r2SCAN+rVV10 predicts that a-Al$_{33.7}$Si$_{5.1}$B$_{3.4}$O$_{42.3}$N$_{15.6}$ (remark: a learned potential made the glass) has a material density of 3.041 g/cm3, a Young's modulus E of 163.923 GPa, an average cation CN of 4.250, an average nearest-neighbor bond length of 1.793 angstrom and a ΔE$_{f}$ of -2.571 eV atom⁻¹.
In experiments on TaCo3 (Pm-3m), the density is 12.25 g/cm³ (α, Cu3Au type, X-ray density, metastable phase, X-ray diffraction). DFT (r2SCAN) predicts that L12 TaCo$_{3}$ (space group Pm$\bar{3}$m) has a D$_{calc}$ of 12.54 g/cm3 and a density of states at the Fermi level of 0.67 per eV per atom.
hybrid DFT (HSE06) predicts that Li$_{2}$InAlSe$_{4}$ (space group I$\bar{4}$) has a D$_{calc}$ of 3.959 g/cm3, an avg. NN distance r$_{NN}$ of 2.462 angstrom, a unit-cell parameter a of 5.930 angstrom, a unit cell dimension c of 11.25 angstrom and a Li–neighbour distance averaged over the 4 closest atoms of 2.558 angstrom.
r2SCAN+rVV10 predicts that amorphous indium-antimony-tellurium (19 at.% In, 8 at.% Sb and 73 at.% Te) (remark: a learned potential made the glass) has a material density of 5.771 g/cm3, a Young's modulus E of 22.407 GPa, a mean coordination number of 2.877, an average nearest-neighbor bond length of 2.870 angstrom and a ΔE$_{f}$ of -0.118 eV atom⁻¹.
r2SCAN+rVV10 predicts that NbPdTe$_{5}$ (space group Cmcm) has a D$_{calc}$ of 7.09 g/cm3, a decomposition energy ΔE$_{d}$ (compound minus competing phases) of -11 meV atom⁻¹, a cohesive energy of the solid of 3.81 eV atom⁻¹ and a density of states at the Fermi level of 0.25 per eV per atom.
In the lab, AgInSe2 (chalcopyrite, I-42d) shows a density of 5.8 g/cm³. hybrid DFT (HSE06) predicts that AgInSe2 (space group C2/m) has a D$_{calc}$ of 5.655 g/cm3, an avg. NN distance r$_{NN}$ of 2.544 angstrom and an In–neighbour distance averaged over the 6 closest atoms of 2.753 angstrom.
r2SCAN+rVV10 gives a-Hf-Ti-La-O (cation ratio Hf:Ti:La = 60:27:13) (remark: a learned potential made the glass) a material density of 7.527 g/cm3, a Young's modulus E of 126.268 GPa, an average cation CN of 6.264, an average nearest-neighbor bond length of 2.131 angstrom and a ΔE$_{f}$ of -3.629 eV atom⁻¹.
DFT (r2SCAN) gives Sc$_{4}$SbSeBr$_{4}$ (space group P2/c) a D$_{calc}$ of 4.40 g/cm3, a decomposition energy ΔE$_{d}$ (compound minus competing phases) of 17 meV atom⁻¹, a cohesive energy of the solid of 4.31 eV atom⁻¹ and a density of states at the Fermi level of 0.38 per eV per atom.
DFT (r2SCAN) predicts that Ta2VNi6Ga3 (space group Cmcm) has a D$_{calc}$ of 10.31 g/cm3, a decomposition energy ΔE$_{d}$ (compound minus competing phases) of 26 meV atom⁻¹, a cohesive energy of the solid of 5.11 eV atom⁻¹ and a density of states at the Fermi level of 0.49 per eV per atom.
DFT (r2SCAN) gives Mn$_{4}$Al$_{3}$Si$_{5}$ (space group P4mm) a D$_{calc}$ of 5.16 g/cm3, a decomposition energy ΔE$_{d}$ (compound minus competing phases) of 59 meV atom⁻¹ and a cohesive energy of the solid of 4.16 eV atom⁻¹.
r2SCAN+rVV10 gives BiSb$_{2}$Se$_{4}$ (space group Cmcm) a D$_{calc}$ of 6.66 g/cm3, a decomposition energy ΔE$_{d}$ (compound minus competing phases) of 105 meV atom⁻¹, a cohesive energy of the solid of 2.91 eV atom⁻¹ and a density of states at the Fermi level of 0.44 per eV per atom.
DFT (r2SCAN) gives InHfTe (space group P4/nmm) a D$_{calc}$ of 9.77 g/cm3, a decomposition energy ΔE$_{d}$ (compound minus competing phases) of 105 meV atom⁻¹, a cohesive energy of the solid of 4.20 eV atom⁻¹ and a density of states at the Fermi level of 0.50 per eV per atom.
r2SCAN+U predicts that Ni$_{2}$FeF$_{7}$ (space group P2$_{1}$) has a D$_{calc}$ of 4.36 g/cm3 and a decomposition energy ΔE$_{d}$ (compound minus competing phases) of 64 meV atom⁻¹.
Measurements on MnGeO3 (orthopyroxene (enstatite type), Pbca) find a density of 4.777 g/cm³ (X-ray lattice constants). DFT (r2SCAN) predicts that MnGeO$_{3}$ perovskite has a D$_{calc}$ of 6.05 g/cm3, a decomposition energy ΔE$_{d}$ (compound minus competing phases) of 76 meV atom⁻¹ and a cohesive energy of the solid of 4.94 eV atom⁻¹.
r2SCAN+rVV10 gives a-ITZO (In:Sn:Zn = 84:9:7) (remark: a learned potential made the glass) a material density of 6.747 g/cm3, a Young's modulus E of 104.142 GPa, an average cation CN of 5.560, an average nearest-neighbor bond length of 2.140 angstrom and a ΔE$_{f}$ of -1.748 eV atom⁻¹.
r2SCAN+rVV10 predicts that amorphous Si65Ca35 oxynitride with 50% N (remark: a learned potential made the glass) has a material density of 2.888 g/cm3, a Young's modulus E of 114 GPa, an average cation CN of 4.75, an average nearest-neighbor bond length of 2.044 angstrom and a ΔE$_{f}$ of -2.16 eV atom⁻¹.